First-principles data

Crystal; Case; Method; Number of unpaired electrons outside 4f shells in charge state +3; Number of unpaired electrons outside 4f shells in charge state +2; Number of unpaired electrons outside 4f shells in charge state 0; Number of unpaired electrons outside 4f shells in charge state -2
alpha-neodymium metaborate; Nd_i; r2SCAN with HSE06 band edges; 0.00; 1; 1; 1